DFT results

- trigonal lutetium silver scandium sulfide (LuAg3Sc2S6) in P-31m: r²SCAN+rVV10 net magnetic moment 0.00 μB/formula unit
- cubic CoAsTe in P213: r²SCAN+rVV10 net magnetic moment 0.00 μB/formula unit
- Hf5NiSb2 in I4/mcm: r2SCAN net magnetic moment 1.54 μB/formula unit
- rhombohedral lanthanum gadolinium iodide (LaGdI6) in R3: r²SCAN+rVV10 net magnetic moment 7.00 μB/formula unit
- orthorhombic strontium magnesium oxide (Sr3MgO4) in Pmmm: r²SCAN+U net magnetic moment 0.00 μB/formula unit
- stannite-type CuZn2GaSe4: HSE06 net magnetic moment 0.00 μB/formula unit
- tetragonal indium aluminum arsenide (InAl4As5) in I-4: r²SCAN+rVV10 net magnetic moment 0.00 μB/formula unit
- trigonal intermetallic TiRh3Al2 in P-3m1: r2SCAN net magnetic moment 0.00 μB/formula unit